First-principles data

We ran r2SCAN meta-GGA on LaYMg2Ag4 (R-3m) and found that its E above hull is 16 meV atom⁻¹, its atomisation energy per atom is 3.14 eV atom⁻¹, its DOS(E_F) is 0.75 per eV per atom, its bare Sommerfeld coefficient is 14.24 mJ/(mol K²) and its ρ_calc is 6.51 g cm⁻³.
When orthorhombic Zn5Ag (Amm2, No. 38) is calculated with r2SCAN meta-GGA, the E above hull is 8 meV atom⁻¹, the atomisation energy per atom is 1.73 eV atom⁻¹, the DOS(E_F) is 0.20 per eV per atom, the bare Sommerfeld coefficient is 2.88 mJ/(mol K²) and the ρ_calc is 8.25 g cm⁻³.
When BaRhAuP (P4/nmm) is calculated with r2SCAN meta-GGA, the E above hull is 70 meV atom⁻¹, the atomisation energy per atom is 4.50 eV atom⁻¹, the DOS(E_F) is 0.49 per eV per atom, the bare Sommerfeld coefficient is 4.64 mJ/(mol K²), the ρ_calc is 8.60 g cm⁻³ and the ΔH_f (incl. SOC) is -0.921 eV atom⁻¹.
When LiMgPtSb (F-43m) is calculated with r2SCAN meta-GGA, the E above hull is 132 meV atom⁻¹, the atomisation energy per atom is 3.54 eV atom⁻¹, the DOS(E_F) is 0.08 per eV per atom, the bare Sommerfeld coefficient is 0.76 mJ/(mol K²), the ρ_calc is 8.50 g cm⁻³ and the ΔH_f (incl. SOC) is -0.642 eV atom⁻¹.
When monoclinic Ti3Zr2Hf2 (C2/m, No. 12) is calculated with r2SCAN meta-GGA, the E above hull is 112 meV atom⁻¹, the atomisation energy per atom is 5.36 eV atom⁻¹, the DOS(E_F) is 1.10 per eV per atom, the bare Sommerfeld coefficient is 18.13 mJ/(mol K²), the ρ_calc is 7.95 g cm⁻³ and the ΔH_f (incl. SOC) is 0.088 eV atom⁻¹.
We ran r2SCAN meta-GGA on hexagonal SnAgTm (P63mc, No. 186) (remark: 4f levels left out) and found that its E above hull is 0.0 meV atom⁻¹, its DOS(E_F) is 0.13 per eV per atom, its bare Sommerfeld coefficient is 0.87 mJ/(mol K²), its ρ_calc is 9.51 g cm⁻³ and its ΔH_f (incl. SOC) is -0.620 eV atom⁻¹.
We ran r2SCAN meta-GGA on Sc5NiIr4 (P4/mmm) and found that its E above hull is 13 meV atom⁻¹, its atomisation energy per atom is 6.32 eV atom⁻¹, its DOS(E_F) is 0.31 per eV per atom, its bare Sommerfeld coefficient is 7.3 mJ/(mol K²), its ρ_calc is 10.65 g cm⁻³ and its cohesive energy including spin-orbit coupling is 6.01 eV atom⁻¹.
When tetragonal AlIn4Ag3La2 (P-4m2, No. 115) is calculated with r2SCAN meta-GGA, the E above hull is 27 meV atom⁻¹, the atomisation energy per atom is 3.39 eV atom⁻¹, the DOS(E_F) is 0.44 per eV per atom, the bare Sommerfeld coefficient is 10.4 mJ/(mol K²) and the ρ_calc is 7.44 g cm⁻³.
When tetragonal Au2Pd5Mg (I4/mmm, No. 139) is calculated with r2SCAN meta-GGA, the E above hull is 0.0 meV atom⁻¹, the atomisation energy per atom is 3.95 eV atom⁻¹, the DOS(E_F) is 0.55 per eV per atom, the bare Sommerfeld coefficient is 10.40 mJ/(mol K²), the ρ_calc is 12.62 g cm⁻³ and the ΔH_f (incl. SOC) is -0.326 eV atom⁻¹.
We ran r2SCAN+rVV10 on monoclinic La6PTe5 (C2/m, No. 12) and found that its E above hull is 0.0 meV atom⁻¹, its atomisation energy per atom is 5.32 eV atom⁻¹, its DOS(E_F) is 0.54 per eV per atom, its bare Sommerfeld coefficient is 15.1 mJ/(mol K²), its ρ_calc is 6.35 g cm⁻³ and its ΔH_f (incl. SOC) is -1.866 eV atom⁻¹.
We ran r2SCAN meta-GGA on orthorhombic In4AuLa (Cmcm, No. 63) and found that its E above hull is 18 meV atom⁻¹, its atomisation energy per atom is 3.34 eV atom⁻¹, its DOS(E_F) is 0.38 per eV per atom, its bare Sommerfeld coefficient is 5.34 mJ/(mol K²), its ρ_calc is 8.77 g cm⁻³ and its ΔH_f (incl. SOC) is -0.530 eV atom⁻¹.
We ran r2SCAN meta-GGA on orthorhombic Zn5CuCa2 (Cmcm, No. 63) and found that its E above hull is 62 meV atom⁻¹, its atomisation energy per atom is 2.15 eV atom⁻¹, its DOS(E_F) is 0.44 per eV per atom, its bare Sommerfeld coefficient is 8.32 mJ/(mol K²) and its ρ_calc is 5.12 g cm⁻³.
When NdNi2Ge2 (I4/mmm) is calculated with r2SCAN meta-GGA, the E above hull is 0.0 meV atom⁻¹, the DOS(E_F) is 0.66 per eV per atom, the bare Sommerfeld coefficient is 7.80 mJ/(mol K²) and the ρ_calc is 8.11 g cm⁻³.
We ran r2SCAN meta-GGA on monoclinic InRuCa4 (C2/c, No. 15) and found that its E above hull is 78 meV atom⁻¹, its atomisation energy per atom is 3.02 eV atom⁻¹, its DOS(E_F) is 0.42 per eV per atom, its bare Sommerfeld coefficient is 5.94 mJ/(mol K²) and its ρ_calc is 3.60 g cm⁻³.
We ran r2SCAN meta-GGA on rhombohedral Fe9ScY2 (R-3m, No. 166) and found that its E above hull is 70 meV atom⁻¹, its atomisation energy per atom is 4.50 eV atom⁻¹, its DOS(E_F) is 0.56 per eV per atom, its bare Sommerfeld coefficient is 15.8 mJ/(mol K²) and its ρ_calc is 6.55 g cm⁻³.
When monoclinic Ga5Cu2Mg4 (P2/m, No. 10) is calculated with r2SCAN meta-GGA, the E above hull is 74 meV atom⁻¹, the atomisation energy per atom is 2.74 eV atom⁻¹, the DOS(E_F) is 0.29 per eV per atom, the bare Sommerfeld coefficient is 7.5 mJ/(mol K²) and the ρ_calc is 5.10 g cm⁻³.